{"formula": "C14H15ClCuN2O7", "sg": "P-1", "xc": "r2SCAN+rVV10", "μ_0M_s [T]": 0.031}
{"formula": "CuH10C10P2O2I", "sg": "C2", "xc": "r2SCAN+rVV10 and r2SCAN", "wavenumber of the most intense infrared band [1/cm]": 3537, "infrared intensity IIR of the strongest IR-active phonon [km/mol]": 1082, "total infrared absorption intensity [km/mol]": 4243, "largest ωLO among the polar modes [1/cm]": 3554}
{"formula": "FeW7Se15S", "sg": "Cm", "xc": "r2SCAN+rVV10", "V/N [A^3/atom]": 20.5}
{"formula": "KLi2LaCl6", "sg": "R3", "xc": "DFT-HSE06", "ΔHf [eV atom⁻¹]": -2.20}
{"formula": "LaMoO4", "sg": "Cmcm", "xc": "r2SCAN+U", "K0 [GPa]": 84}
{"formula": "LuNiAl", "sg": "P-62m", "xc": "DFT-r2SCAN", "interband ε2 averaged over 800–2500 nm": 32}
{"formula": "α-SnO", "sg": "P4/nmm", "case": "uniaxial strain ε = -3% along [110]", "xc": "optB88-vdW", "lowest ω_opt(Γ) (< 0 if imaginary) [1/cm]": 107.0}
{"formula": "HgP2", "sg": "Pna2_1", "xc": "DFT-HSE06", "calculated electronic band gap [eV]": 1.94}
{"formula": "Al2(B3O7)(OH)", "sg": "Pnma", "case": "(100) surface, ending in H (out of O3H) over O, 2 Al, 2 O, 3 O (out of O3H) and 2 O", "xc": "DFT-r2SCAN", "specific surface energy [J m-2]": 0.53}
{"formula": "α-quartz-type BAsO4", "case": "Cl on the O site, Wyckoff position 6c at (0.13, 0.72, 0.29)", "xc": "r2SCAN with HSE06 band edges", "zero-phonon line for hole capture in charge state -1 [eV]": 3.55, "lattice reorganization energy λ (h⁺ capture, initial q = -1) [eV]": 1.65, "mean phonon energy ħω for hole capture at q = -1 [meV]": 51, "lower limit of the Huang-Rhys parameter for hole capture at q = -1": 32.7, "classical barrier ΔEb for non-radiative hole capture in the -1 charge state [eV]": 0.54, "luminescence band maximum for radiative capture of a hole by the defect with charge -1 [eV]": 1.89}
{"formula": "ZrSiPo", "sg": "P4/nmm", "case": "(001) surface", "xc": "the study of adsorption in HSE06 (starting from r2SCAN's structures)", "O adsorption energy (HSE06) [eV]": 1.05, "S adsorption energy (HSE06) [eV]": 1.30, "difference in adsorption energies (O minus S) at the HSE06 level [eV]": -0.25}
{"formula": "Sr0.75La0.25Al4", "sg": "I4/mmm", "case": "random alloy", "xc": "DFT-r2SCAN", "V/N [A^3/atom]": 22.0}
{"formula": "LaIrO4", "sg": "P2_1/c", "case": "Rh on the Ir site, 1 of 4 replaced", "xc": "vdW-DF-cx", "remark": "doubtful: it includes the strain energy of another functional's geometry", "energy of substitution [eV]": 0.29}
{"formula": "Li2ZrSe3", "sg": "C2/m", "xc": "DFT-r2SCAN", "shear elastic modulus [GPa]": 27.7, "Young's modulus E [GPa]": 68.2, "Poisson ratio (ν)": 0.23, "density ρ [g/cc]": 4.56, "bulk modulus B [GPa]": 42.1, "universal elastic anisotropy index": 0.25}
{"formula": "Li(111) [Im-3m]/Nb2GaC(0001) [P6_3/mmc] interface", "xc": "r2SCAN+rVV10", "work per unit area to separate the interface into two free surfaces [J m-2]": 2.36, "minimum distance across the interface d_min [Å]": 2.50, "V_CPD [eV]": -1.46}
{"formula": "Y2FeIrSi2", "sg": "P-4m2", "xc": "DFT-r2SCAN", "11 component of the elastic stiffness tensor in Voigt notation [GPa]": 212, "12 component of the elastic stiffness tensor in Voigt notation [GPa]": 59.9, "13 component of the elastic stiffness tensor in Voigt notation [GPa]": 71.4, "33 component of the elastic stiffness tensor in Voigt notation [GPa]": 144, "44 component of the elastic stiffness tensor in Voigt notation [GPa]": 61.8, "66 component of the elastic stiffness tensor in Voigt notation [GPa]": 104}
{"formula": "ScCmO4", "sg": "P4/mmm", "xc": "DFT-r2SCAN", "reflectance at a wavelength of 450 nm [%]": 17, "reflectance at a wavelength of 550 nm [%]": 23, "reflectance at a wavelength of 633 nm [%]": 26, "reflectance at a wavelength of 650 nm [%]": 27}
{"formula": "Tl2CN2 (01-1) surface", "sg": "P-1", "xc": "band alignment in G0W0 (on r2SCAN's bands)", "E_vac − E_VBM (G0W0, lowest-energy surface) [eV]": 5.26, "G0W0 electron affinity of the most stable surface [eV]": 2.70}
{"formula": "InGa3Se4", "sg": "P2/m", "case": "2D slab, layer count 2", "xc": "r2SCAN+D3(BJ)", "cleavage energy [J m-2]": 0.27}
{"formula": "CaScIn2", "sg": "P4/mmm", "xc": "DFT-r2SCAN", "calcium electric field gradient (Vzz) [×10²¹ V/m²]": -0.57, "quadrupole asymmetry parameter for calcium": 0.00, "magnitude of CQ(Ca) [MHz]": 0.564, "highest Ca NQR frequency [MHz]": 0.121, "scandium electric field gradient (Vzz) [×10²¹ V/m²]": 1.69, "quadrupole asymmetry parameter for scandium": 0.00}
{"formula": "Hf2MoAu", "sg": "P4/mmm", "xc": "DFT-r2SCAN", "density of states at the Fermi level with spin-orbit coupling [per eV per atom]": 0.73}
{"formula": "Ga3AlN4", "sg": "Pm", "case": "N on the Al site", "xc": "DFT-HSE06", "E(2+/+) - E_VBM [eV]": 0.75, "E_CBM - E(2+/+) [eV]": 2.96, "E(+/0) - E_VBM [eV]": 1.91, "E_CBM - E(+/0) [eV]": 1.81, "E(0/-) - E_VBM [eV]": 2.22, "E_CBM - E(0/-) [eV]": 1.50}
{"formula": "TiPdAu4", "sg": "P2_1/m", "xc": "DFT-r2SCAN", "titanium electric field gradient (Vzz) [×10²¹ V/m²]": 2.71, "quadrupole asymmetry parameter for titanium": 0.21, "magnitude of CQ(Ti) [MHz]": 16.2, "highest Ti NQR frequency [MHz]": 3.45, "palladium electric field gradient (Vzz) [×10²¹ V/m²]": 9.21, "quadrupole asymmetry parameter for palladium": 0.13}
{"formula": "Y2CN2O2", "sg": "P-3m1", "case": "+4.5% shear, axes [11-20] and [1-100]", "xc": "r2SCAN0", "calculated Eg^dir [eV]": 6.068}
{"formula": "Ti2VPd9", "sg": "P4/mmm", "xc": "DFT-r2SCAN", "magnitude of CQ(V) [MHz]": 1.02, "highest V NQR frequency [MHz]": 0.219}
{"formula": "Ag2HgGeTeS3", "sg": "Cm", "case": "Ge on the Ag site", "xc": "a hydrogen-like model (on r2SCAN+rVV10's band mass)", "remark": "a hydrogen-like estimate", "DD-RSH-CAM donor transition level below the conduction band minimum [eV]": 0.01, "distance of the deepest charge transition level from the closer band edge, calculated with DD-RSH-CAM [eV]": 0.01}
{"formula": "orthorhombic BiTaO4", "case": "Ta 4f XPS peak, reference: tantalum, in space group 229", "xc": "DFT-r2SCAN", "binding energy relative to the valence band maximum [eV]": 23.52, "binding energy shift ΔEB [eV]": 1.92, "initial-state core-level shift [eV]": 0.21, "final-state screening contribution to the chemical shift [eV]": 1.71}
{"formula": "MgNiSiO4", "sg": "Pnma", "xc": "r2SCAN+U", "electron m* (∥ b) [m_e]": 6.1, "me* along a [m_e]": 49}
{"formula": "KCeAuSe3", "sg": "Cmcm", "xc": "r2SCAN+rVV10", "valence-band separation Ev1 − Ev2 [eV]": 0.10}
{"formula": "Sr2IrPdAl4", "sg": "Amm2", "xc": "DFT-r2SCAN", "ΔHf [eV atom⁻¹]": -0.69}
{"formula": "InAlN2", "sg": "R3m", "xc": "DFT-HSE06", "lowest ω_opt(Γ) (< 0 if imaginary) [1/cm]": 67.85}
{"formula": "LiAgB2S4", "sg": "I-4", "xc": "DFT-HSE06", "calculated electronic band gap [eV]": 3.03}